Simulation summary

Task: estimate the PET-MAD result for L12 Ni₃Fe (111) [Pm3̄m, cubic].
Answer: ΔE_ads of undissociated H₂ (relaxed and computed with an ML potential) -0.85 eV